Calculated properties

When NbCo6Cu5 (space group Cmmm) is calculated with HISS (remark: doubtful: it relaxed to a cell whose proportions differ from the given one's by over 8%; another spin order may be lower), the magnetic moment per formula unit is 10.14 μB.
When EuCu12Zn (space group Fm-3c) is calculated with PBE+U (remark: another spin order may be lower), the magnetic moment per formula unit is 7.10 μB.
When orthorhombic Y2W3O12 is calculated with DFT-r2SCAN, the magnetic moment per formula unit is 0.00 μB.
When La2Al7 (space group C2/m, No. 12) is calculated with DFT-r2SCAN, the magnetic moment per formula unit is 0.00 μB.
When Gd3YMo6O24 (space group P1) is calculated with DFT-r2SCAN (remark: the magnetic order is undecided), the magnetic moment per formula unit is 21.00 μB.
When Be8CoAl8Si7N24 (space group P1, No. 1) is calculated with PBE0 (remark: the magnetic order is undecided), the magnetic moment per formula unit is 5.00 μB.
We ran GAM on DyPdCu3Au (space group R3m, No. 160) (remark: another spin order may be lower) and found that its magnetic moment per formula unit is 4.56 μB.
When GeSi2O6 (space group C2/c, No. 15) is calculated with DFT-HSE06, the magnetic moment per formula unit is 0.00 μB.